monoclinic UY2Li2Se6 in C2/m by r2SCAN+rVV10 => atomic volume 25.2 Å³ per atom
Cu3MnO6 in P21/c by r2SCAN+U => atomic volume 9.7 Å³ per atom
monoclinic Sc4SiTe3 (100) surface in P2/c, top layer half a layer of Te, then 2 Sc by DFT (r2SCAN) => tensile surface stress τ averaged over in-plane directions 0.4 N/m
CuPt-ordered AlGaAs2, at 300 K by DFT (r2SCAN) => median free path of the heat carriers 190 nm, v_median of heat-carrying phonons 2.7 km/s, median lifetime of the phonons responsible for heat conduction 67 ps
orthorhombic GaZn2MgBa in Imm2 by DFT (r2SCAN) => atomic volume 23.7 Å³ per atom
orthorhombic CrNdB4 in Cmmm by DFT (r2SCAN) => E_form -0.56 eV per atom
CaRuO3 in Pnma by hybrid DFT (HSE06) => calculated energy gap for one spin direction 2.80 eV
cubic PbMnCo2 in Fm-3m by DFT (r2SCAN) => E_form 0.22 eV per atom
inverse spinel SnZn2O4 in Imma by DFT (r2SCAN) => NN Zn–O separation 1.98 Å, NN Sn–O separation 2.04 Å
tetragonal In2SbAs in P-4m2, at 300 K by r2SCAN+rVV10 => force from third-order IFCs as % of that from second-order IFCs at classical thermal displacements 19, percent 4-phonon contribution to τ⁻¹ of heat-carrying phonons 19, coherences' conductivity κ_C as a percentage of total lattice thermal conductivity 0.00
tetragonal ZnInHf in P4/nmm by revTPSS => atomic volume 19.9 Å³ per atom
hexagonal Xe in P6_3/mmc by r2SCAN+D4 => atomic volume 62.1 Å³ per atom